DFT results

NaCuZrTe<sub>3</sub> (space group Cmcm); WC (remark: doubtful: it includes the strain energy of another functional's geometry); formation energy per atom: -0.70 eV/atom
IrAgCu<sub>2</sub> (space group P2/m); BLYP; formation energy per atom: 0.19 eV/atom
Zr<sub>6</sub>AgAu (space group I4/mmm); r2SCAN; formation energy per atom: -0.19 eV/atom
Ta<sub>2</sub>TiWSi<sub>4</sub> (space group Pmm2); PBEsol; formation energy per atom: -0.34 eV/atom
Sr<sub>3</sub>Cu<sub>2</sub>Cd<sub>2</sub>Sb<sub>4</sub> (space group P-3m1); r2SCAN+rVV10; formation energy per atom: -0.73 eV/atom
SrZr<sub>4</sub>N<sub>5</sub> (space group C2/m); PBEsol; formation energy per atom: -1.70 eV/atom
Ba<sub>3</sub>Mg<sub>2</sub>In (space group Cmmm); r2SCAN; formation energy per atom: -0.22 eV/atom
V2GeC (space group P63/mmc); r2SCAN-L; formation energy per atom: -0.48 eV/atom